compound  symmetry  system  method  remark  result
Ca₅MgGa₂  I4/mcm, tetragonal  -  r2SCAN  -  mean atomic volume 31.7 Å³ per atom
Sc₂HfS₅  Cmcm, orthorhombic  CB electrons  r2SCAN + spin-orbit coupling  -  Seebeck coefficient at 900 K and a carrier concentration of 1e+18 cm⁻³ -742 μV K⁻¹; Seebeck coefficient at 900 K and a carrier concentration of 1e+19 cm⁻³ -544 μV K⁻¹; Seebeck coefficient at 900 K and a carrier concentration of 1e+20 cm⁻³ -349 μV K⁻¹; Seebeck coefficient at 900 K and a carrier concentration of 1e+21 cm⁻³ -172 μV K⁻¹
SrZnO₂  P3₁21, trigonal  -  r2SCAN+D4  -  total (electronic + ionic) dielectric constant 14.3
LaPdAuGe₂  P4/nmm, tetragonal  (112) slab, terminated by Pd over Ge  r2SCAN  -  work function Φ 3.97 eV
Sc₄Pd₂CuZn  R-3m, rhombohedral  -  r2SCAN  -  Fermi-level density of states 0.61 per eV per atom
ordered Mg₀.₇₅Cd₀.₂₅O  Pmmm, orthorhombic  -  r2SCAN  -  mean atomic volume 10.4 Å³ per atom
HfZr₃Se₆Te₂  P3m1, trigonal  4.5 GPa  r2SCAN+rVV10  -  a-axis lattice constant 3.740 Å; unit cell dimension c 24.05 Å; density 6.732 g/cm^3; mean nearest-neighbour distance 2.690 Å
Sr₄BiNTe  I4mm, tetragonal  -  r2SCAN and r2SCAN+rVV10  signs depend on the cell's orientation  electronic part of the linear electro-optic coefficient r13 -1.05 pm/V; electronic part of the linear electro-optic coefficient r33 -1.15 pm/V; electronic part of the linear electro-optic coefficient r51 -1.14 pm/V
Ba₂IrC₆  Fm-3m, cubic  -  MACE-MPA-0 (machine-learned potential)  -  formation enthalpy 1.22 eV per atom
Ce₃GeO₈  I-42m, tetragonal  -  r2SCAN  -  Ge–O nearest-neighbor distance 1.79 Å; Ce–O nearest-neighbor distance 2.20 Å
YTiTaO₆  P3, trigonal  start: r²SCAN  G₀W₀@r2SCAN  -  minimum direct band gap Eg (G0W0 on r2SCAN) 5.63 eV; energy difference between the lowest direct and fundamental quasiparticle gaps (G₀W₀, r²SCAN starting point) 0.04 eV
Ni₅FeTe₄  Pc, monoclinic  -  r2SCAN  -  total magnetic moment per atom 0.00 Bohr magnetons per atom
C₅H₄O₂N₂  P2₁, monoclinic  -  r2SCAN+rVV10  -  C46 -13.3 GPa
Sr3LaV3O12  Cm  -  r2SCAN  -  energy separation ΔE to the next valence band 0.01 eV
GdSiO  R-3m, rhombohedral  -  r2SCAN  -  electric field gradient Vzz at Gd 4.98 ×10²¹ V/m²; electric field gradient asymmetry η at the gadolinium nucleus 0.01; Gd quadrupolar coupling magnitude 153 MHz; highest ν_NQR(Gd) 76.4 MHz; electric field gradient Vzz at Si -3.44 ×10²¹ V/m²; electric field gradient asymmetry η at the silicon nucleus 0.00
Lu₃AlO₆  R-3, rhombohedral  neutral missing aluminum atom (site 2 of 2), 40-site supercell, all Δμ = 0 relative to the elemental phases  r2SCAN  -  defect formation energy 13.10 eV
Ti₂RuZn  P4/mmm, tetragonal  uniaxial [001] strain of -1%  PBEsol  -  density of states within about 0.2 eV of the Fermi energy 0.435 states/eV per atom; avg. Fermi velocity vF 3.365 10⁵ m/s; energy difference ΔE with respect to the unstrained lattice 0.526 meV per atom; uniaxial stress (tension positive) -1.244 GPa
CaCoH₃  Pm-3m, cubic  -  r2SCAN  -  me* 2.20 m0
MgCdSn2P4  I-4  -  r2SCAN+rVV10  -  computed min. direct gap (incl. SOC) 1.34 eV
BiMgVO5  P21/c  Bi on Mg's site  r2SCAN with HSE06 band edges  further charges may be stable  transition level ε(+1/0) measured from the VBM 4.14 eV; transition level ε(+1/0) measured down from the CBM 0.26 eV
CaMgCoGa2  P4/mmm  -  PBEsol  -  total magnetic moment per atom 0.04 Bohr magnetons per atom
Ag₃UI₂Cl₆  C2/m, monoclinic  -  r2SCAN+U  -  local magnetic moment on U 1.16 μ_B
InSi₂Sb  Pc, monoclinic  -  r2SCAN+rVV10  -  computed smallest valence-to-conduction band separation at the same k-point 0.37 eV
ScCu2Au  I4/mmm  -  r2SCAN  -  Cu quadrupolar coupling magnitude 10.6 MHz; highest ν_NQR(Cu) 5.30 MHz
Ba2Ti6O13  C2/m  Lu substituting for Ti (site 3 of 3), 1 in 12  SOGGA11  -  density of states within about 0.4 eV of the Fermi energy 0.323 states/eV per atom
Ag₂MgF₅  Pbcn, orthorhombic  -  r2SCAN  -  Fermi-level DOS projected onto Ag 4d orbitals (per eV per Ag atom) 0.32; Fermi-level DOS projected onto F 2p orbitals (per eV per F atom) 0.061
In₂Al₂SbAs₃  Cm, monoclinic  -  PBEsol  -  min. optical phonon freq. at Γ (imag. as negative) 42.34 cm^-1
Y₂IrSi₂  C2/m, monoclinic  substitutional nickel on the silicon site (next to 1 Ir, 1 Si and 7 Y), 1 in every 12 substituted  r2SCAN+rVV10  doubtful: the average over energy may be far from the value at the Fermi level itself, and can even change the other way  density of states within about 0.4 eV of the Fermi energy 0.541 states/eV per atom
Pm-3m VIr₃(100) deposited on Fm-3m Cu(100)  -  -  r2SCAN+rVV10  -  ideal work of separation (W_sep) 4.19 J m-2; shortest film–substrate distance 2.39 Å; contact potential difference Φ(film) − Φ(substrate) 0.727 eV
BaP₃  C2/m, monoclinic  -  r2SCAN+rVV10 and r2SCAN  -  Fröhlich coupling constant α for electrons 0.698; e⁻ polaron binding energy 15 meV; polaron-renormalized electron effective mass 0.46 m0; hole Fröhlich parameter αh 1.01; binding energy E_pol of a hole polaron 21 meV; polaron effective mass mp* (holes) 0.88 m0
FeAl  Imma, orthorhombic  -  PET-OMat-S (machine-learned potential)  without LO-TO splitting  maximum zone-center phonon frequency (no LO-TO splitting) 371 cm^-1
Ta₃AlB₄  Pmmm, orthorhombic  -  r2SCAN  -  maximum ρλ over the transport axes 19.2 ×10⁻¹⁶ Ω m²